At the HSE06 level, a La atom occupying a Zn lattice site in ZnInGaO4 (indium gallium zinc oxide) [R3m] (remark: further charges may be stable) shows a (+/0) thermodynamic transition level above the valence band edge of 3.00 eV and a (+/0) thermodynamic transition level below the conduction band edge of 0.03 eV.
According to HSE06, Si on the Mg site in melilite-type barium magnesium disilicate (remark: further charges may be stable) has a (2+/0) thermodynamic transition level above the valence band edge of 4.75 eV and a (2+/0) thermodynamic transition level below the conduction band edge of 1.52 eV.
At the HSE06 level, a K atom occupying a Ba lattice site in AsBBa3O3 [P63/mmc] (Wyckoff 4f, x = 1/3, y = 2/3, z = 0.6) (remark: further charges may be stable) shows a (0/-) thermodynamic transition level above the valence band edge of 0.05 eV and a (0/-) thermodynamic transition level below the conduction band edge of 2.25 eV.
At the HSE06 level, a vanadium vacancy in BiO6VZn2 [P-1] shows a (2+/+) thermodynamic transition level above the valence band edge of 0.49 eV, a (2+/+) thermodynamic transition level below the conduction band edge of 3.56 eV, a (+/0) thermodynamic transition level above the valence band edge of 1.99 eV, a (+/0) thermodynamic transition level below the conduction band edge of 2.05 eV, a (0/-) thermodynamic transition level above the valence band edge of 2.00 eV and a (0/-) thermodynamic transition level below the conduction band edge of 2.04 eV.
At the HSE06 level, Mg on Hf's site next to Sr on Hf's site in HfZrO4 [Pc] (an ordered alloy) (remark: the host may rearrange around Mg_Hf–Sr_Hf(+2); the host may rearrange around Mg_Hf–Sr_Hf(+1)) shows a (2+/+) thermodynamic transition level above the valence band edge of 0.48 eV and a (2+/+) thermodynamic transition level below the conduction band edge of 5.11 eV.
At the HSE06 level, a native Tl interstitial in KO2Tl [R-3m] shows a (3+/+) thermodynamic transition level above the valence band edge of 1.54 eV and a (3+/+) thermodynamic transition level below the conduction band edge of 0.54 eV.
At the HSE06 level, a Cr atom occupying an Al lattice site in Al2Ba2O5 [Imma] (remark: The perfect crystal gains by a distortion that a defect or a carrier set off in another calculation, so it is probably unstable at 0 K, and these numbers are for the undistorted form) shows a (-/2-) thermodynamic transition level above the valence band edge of 3.39 eV and a (-/2-) thermodynamic transition level below the conduction band edge of 0.77 eV.
At the HSE06 level, an interstitial K atom in 2H-molybdenum disulfide shows a (+/0) thermodynamic transition level above the valence band edge of 1.36 eV and a (+/0) thermodynamic transition level below the conduction band edge of 0.09 eV.
According to DD-RSH-CAM, a Li atom occupying a Mg lattice site in MgO8Zn7 [P3m1] (remark: further charges may be stable) has a (0/-) thermodynamic transition level above the valence band edge of 1.45 eV and a (0/-) thermodynamic transition level below the conduction band edge of 2.93 eV.
According to PBE0, a defect pair of a Mg atom occupying a Ga lattice site and an O vacancy in monoclinic gallium oxide has a (+/-) thermodynamic transition level above the valence band edge of 3.39 eV.
According to r2SCAN with HSE06 band edges, an O vacancy in Ca4Nb2O9 [P21/c] (atomic position 4e: 0.48, 0.21, 0.22) (remark: further charges may be stable) has a (2+/+) thermodynamic transition level above the valence band edge of 3.81 eV and a (+/0) thermodynamic transition level above the valence band edge of 4.26 eV.
At the HSE06 level, N on O's site in Al11O15N [P1] (site 1a at 0.78 0.74 0.99) shows a (+/0) thermodynamic transition level above the valence band edge of 1.13 eV, a (+/0) thermodynamic transition level below the conduction band edge of 4.83 eV, a (0/-) thermodynamic transition level above the valence band edge of 1.26 eV and a (0/-) thermodynamic transition level below the conduction band edge of 4.70 eV.
At the r2SCAN with HSE06 band edges level, F on S's site in HgZnS2 [P-4m2] shows a (+/-) thermodynamic transition level above the valence band edge of 1.17 eV and a (+/-) thermodynamic transition level below the conduction band edge of 0.37 eV.
According to r2SCAN+rVV10 with HSE06 band edges, Si on the Se site in SiSe2 (silicon diselenide) [P21/c] (atomic position 4e: 0.49, 0.19, 0.73) has a (-/2-) thermodynamic transition level above the valence band edge of 2.67 eV and a (-/2-) thermodynamic transition level below the conduction band edge of 0.58 eV.
At the r2SCAN with HSE06 band edges level, a vanadium atom occupying a Hf lattice site in Ba4Hf3O10 [I4/mmm] (atomic position 4e: 0, 0, 0.14) shows a (+/0) thermodynamic transition level above the valence band edge of 2.22 eV, a (+/0) thermodynamic transition level below the conduction band edge of 2.97 eV, a (0/-) thermodynamic transition level above the valence band edge of 3.16 eV, a (0/-) thermodynamic transition level below the conduction band edge of 2.03 eV, a (-/2-) thermodynamic transition level above the valence band edge of 4.08 eV and a (-/2-) thermodynamic transition level below the conduction band edge of 1.11 eV.
At the DD-RSH-CAM level, a S atom occupying an O lattice site in YP5O14 (yttrium pentaphosphate) [C2/c] (Wyckoff site 8f, x = 0.08, y = 0.07, z = 0.09) shows a (2+/+) thermodynamic transition level above the valence band edge of 3.17 eV, a (2+/+) thermodynamic transition level below the conduction band edge of 7.19 eV, a (+/0) thermodynamic transition level above the valence band edge of 3.43 eV and a (+/0) thermodynamic transition level below the conduction band edge of 6.93 eV.
At the HSE06 level, a Mo atom occupying a Hf lattice site in CdI2-type hafnium disulfide shows a (+/0) thermodynamic transition level above the valence band edge of 0.31 eV and a (+/0) thermodynamic transition level below the conduction band edge of 1.57 eV.
According to HSE06, a defect pair of a Be atom occupying a Ga lattice site and a P atom occupying a N lattice site in α-gallium nitride (remark: Be_Ga–P_N can rearrange into a lower defect) has a (+/0) thermodynamic transition level above the valence band edge of 0.81 eV, a (+/0) thermodynamic transition level below the conduction band edge of 2.39 eV, a (0/-) thermodynamic transition level above the valence band edge of 1.14 eV and a (0/-) thermodynamic transition level below the conduction band edge of 2.06 eV.
According to r2SCAN with HSE06 band edges, a native Si interstitial in BaN2Si [Cmce] (remark: further charges may be stable) has a (+/0) thermodynamic transition level above the valence band edge of 2.58 eV and a (+/0) thermodynamic transition level below the conduction band edge of 1.54 eV.
At the r2SCAN with HSE06 band edges level, Na on the K site in moskvinite KNa2O15Si6Y shows a (+/0) thermodynamic transition level above the valence band edge of 1.27 eV and a (+/0) thermodynamic transition level below the conduction band edge of 5.44 eV.
According to r2SCAN with HSE06 band edges, a C atom occupying an O lattice site in 2H-silver aluminate has a (+/0) thermodynamic transition level above the valence band edge of 0.99 eV, a (+/0) thermodynamic transition level below the conduction band edge of 1.85 eV, a (0/-) thermodynamic transition level above the valence band edge of 2.33 eV and a (0/-) thermodynamic transition level below the conduction band edge of 0.51 eV.
At the r2SCAN+rVV10 with HSE06 band edges level, an interstitial H atom in 1T-zirconium diselenide shows a (+/-) thermodynamic transition level above the valence band edge of 0.77 eV and a (+/-) thermodynamic transition level below the conduction band edge of 0.20 eV.
At the r2SCAN with HSE06 band edges level, Cu on Nb's site in CuNbS3 [Pnma] shows a (2-/3-) thermodynamic transition level above the valence band edge of 0.98 eV and a (2-/3-) thermodynamic transition level below the conduction band edge of 0.03 eV.
At the r2SCAN with HSE06 band edges level, a native O interstitial in Al4Ba3O9 [P-1] (remark: further charges may be stable) shows a (0/2-) thermodynamic transition level above the valence band edge of 2.67 eV and a (0/2-) thermodynamic transition level below the conduction band edge of 2.75 eV.